Computed values

Crystal	Space group	Case	Theory	Lowest optical phonon at the zone centre (negative if imaginary) [cm⁻¹]
Al4S4TeSe	Cm	-3% biaxial strain in the (100) plane	rVV10	37.57
HgCd4SSe4	R3m	on the lattice of HgZn4SSe4	PBEsol	-31.85
tetragonal CuO (copper monoxide)	No. 131	-	WC	167.5
monoclinic C$_{2}$H$_{3}$AuClN	No. 11	-	HSE06+D3(BJ)	24.29
L12 TaRh$_{3}$	-	+1.2% strain applied along the [001] axis	LDA	127.6
B11 TiCu	-	under biaxial strain of +2.4% in the (100) plane	r2SCAN	173.6
tetragonal IrPtSn$_{4}$	No. 123	-	SG4	88.69
rhombohedral BeMg$_{6}$Te$_{7}$	No. 146	-	PBEsol	49.85